Simulation summary

compound; space group; method; result
vacancy-ordered double perovskite rubidium hexabromostannate; No. 225; PBEsol; "volume of the unit cell (36 atoms) 1200 Å³; volume per atom 33.34 Å³"
GaAlSb₂; No. 25; PET-OMat-S (machine-learned potential); "volume of the conventional unit cell 361.5 Å³; number of formula units Z 3"
SrCl2; Pnma; PBE; cell volume (12 atoms) 372.8 Å³
La₂PdAgO₆; No. 148; SevenNet-l3i5 (machine-learned potential); "unit cell volume (hexagonal axes) 422.8 Å³; number of formula units Z 3; volume per atom 14.09 Å³"
In₄N₃F₃; No. 5; SevenNet-0 (machine-learned potential); "cell volume V (Z = 2) 289.6 Å³; volume per atom 14.48 Å³"
barium nitride hydride; No. 166; r²SCAN+rVV10; cell volume V (hexagonal axes, 12 atoms) 282.4 Å³
SnMo₃SiN₅; No. 2; r²SCAN+rVV10; "volume of the conventional unit cell 739.8 Å³; number of atoms in the cell 60; volume per atom 12.33 Å³"
La₅Bi₃; No. 193; PBE; "volume of the conventional unit cell 554.2 Å³; number of atoms in the cell 16; volume per atom 34.64 Å³"
Zn₅S₂SeTe₂; No. 44; PBE; "unit cell volume 486.2 Å³; number of atoms in the cell 20"
Ti₂Al₅; No. 12; EAM (force field); "volume of the unit cell 229.1 Å³; number of formula units Z 2"
alpha-magnesium hydride; No. 136; PBEsol; unit cell volume (Z = 2) 60.02 Å³
CoNiAl₂; No. 26; PBEsol; "unit cell volume 94.76 Å³; number of atoms in the cell 8"
ZrTiC₂; No. 59; PET-OMat-S (machine-learned potential); "unit cell volume 93.43 Å³; number of formula units Z 2; volume per atom 11.68 Å³"
wurtzite indium nitride; No. 186; r2SCAN; "unit-cell volume 62.36 Å³; number of atoms in the cell 4; volume per atom 15.59 Å³"
LaNi₂GeSb; No. 129; PBEsol; "volume of the unit cell 180.7 Å³; number of formula units Z 2"
hcp Co; P63/mmc; vdW-DF; cell volume (2 atoms) 22.78 Å³
Ag2PdCd; P4/mmm; PBEsol; "cell volume V 66.28 Å³; number of formula units Z 1; volume per atom 16.57 Å³"
CuScTe₂; No. 156; r²SCAN+rVV10; cell volume V (Z = 1) 102.2 Å³
Mg₂Cu; No. 70; HSE06; unit-cell volume (Z = 16) 876.0 Å³
NiAgBi₂; No. 164; PET-OMat-S (machine-learned potential); "unit-cell volume 92.75 Å³; number of atoms in the cell 4"
CsCu2ClF5; Cc; r2SCAN; "volume of the unit cell (Z = 4) 595.1 Å³; volume per atom 16.53 Å³"
La₂Ag₂O₅; No. 12; PET-OMAD-S (machine-learned potential); "unit cell volume 270.2 Å³; number of atoms in the cell 18"
zirconium disulfide; No. 166; rev-vdW-DF2; conventional cell volume (hexagonal axes, 9 atoms) 208.1 Å³
SnMoS₄; No. 38; rVV10; "unit-cell volume 261.8 Å³; number of atoms in the cell 12; volume per atom 21.82 Å³"